Calculated properties

When ScRu$_{2}$Co (P4/mmm) is calculated with LDA, the conventional cell volume is 53.32 Å³, the number of atoms in the cell is 4 and the volume per atom is 13.33 Å³.

When Cd$_{3}$Zn$_{3}$S$_{5}$Se (P3m1) is calculated with Stillinger-Weber (force field), the conventional cell volume (12 atoms) is 272.2 Å³.

We ran PET-OMat-S+D3(BJ) (machine-learned potential) on ordered Na$_{0.5}$Li$_{2.5}$As (P3m1) and found that its unit-cell volume is 130.3 Å³ and its number of atoms in the cell is 8.

When HgZn$_{2}$SeTe$_{2}$ (I$\bar{4}$m2) is calculated with Stillinger-Weber (force field), the volume of the unit cell is 335.9 Å³ and the number of atoms in the cell is 12.

We ran PET-OMAD-S (machine-learned potential) on Pb$_{2}$Se$_{3}$ (C2/c) (remark: doubtful: it relaxed to a cell whose proportions differ from the given one's by over 8%) and found that its cell volume (20 atoms) is 544.3 Å³.

We ran PET-OMAD-S+D3(BJ) (machine-learned potential) on SbF3 (Ama2) and found that its unit cell volume is 241.4 Å³ and its number of atoms in the cell is 16.

When Co$_{4}$GaAl$_{3}$ (Pmmm) is calculated with PBEsol, the cell volume is 90.33 Å³ and the number of formula units Z is 1.

When Ba2CaPbTi4O12 (Fmm2) is calculated with MACE-MPA-0+D3(BJ) (machine-learned potential), the unit cell volume is 1009 Å³, the number of formula units Z is 4 and the volume per atom is 12.61 Å³.

When Ti4Zr (I4/m) is calculated with PBEsol, the volume of the unit cell is 177.7 Å³, the number of formula units Z is 2 and the volume per atom is 17.77 Å³.

We ran PBE+U on La3Al5CrO14 (C2) and found that its conventional cell volume (Z = 2) is 578.7 Å³.

When Tl$_{2}$PdF$_{5}$ (P4/mmm) is calculated with r2SCAN, the volume of the unit cell is 152.8 Å³ and the number of atoms in the cell is 8.

We ran r2SCAN on Zn3Sn3As2P4 (Cm) and found that its unit-cell volume is 563.8 Å³, its number of atoms in the cell is 24 and its volume per atom is 23.49 Å³.

We ran r2SCAN on FeCoNi$_{2}$ (I4/mmm) and found that its cell volume V (8 atoms) is 86.87 Å³ and its volume per atom is 10.86 Å³.

When claudetite I (arsenic trioxide) is calculated with PBE+D3, the unit cell volume (20 atoms) is 315.2 Å³.

We ran PBE+D3 on wurtzite indium arsenide (P6$_{3}$mc) and found that its volume of the conventional unit cell is 116.5 Å³ and its number of formula units Z is 2.

When WP2 (C2/m) is calculated with PET-MAD-S 1.6 (machine-learned potential), the conventional cell volume (Z = 4) is 176.4 Å³.

We ran r2SCAN on SrPd6SiAs3 (P-6m2) and found that its volume of the unit cell is 184.7 Å³, its number of atoms in the cell is 11 and its volume per atom is 16.79 Å³.

When Ca$_{2}$Rh (I4/mcm) is calculated with LDA, the unit-cell volume (Z = 4) is 285.7 Å³ and the volume per atom is 23.81 Å³.

We ran r²SCAN+U on Na$_{2}$FeF$_{4}$ (Pbam) and found that its cell volume V is 172.1 Å³, its number of atoms in the cell is 14 and its volume per atom is 12.29 Å³.

We ran r²SCAN+D3 on cerussite (PbCO3) (Pnma) and found that its unit cell volume (Z = 4) is 266.8 Å³.

When ErAG (erbium aluminum garnet) is calculated with BLYP, the unit-cell volume is 1789 Å³ and the number of atoms in the cell is 160.

We ran r²SCAN+rVV10 on YSi3O (P-3m1) and found that its volume of the conventional unit cell is 182.8 Å³ and its number of atoms in the cell is 10.

We ran PBE on ZrFeCo (Imma) and found that its cell volume V is 169.7 Å³ and its number of atoms in the cell is 12.

We ran PBEsol on CsLiTlBi (R3m) and found that its cell volume (hexagonal axes) is 434.2 Å³ and its number of atoms in the cell is 12.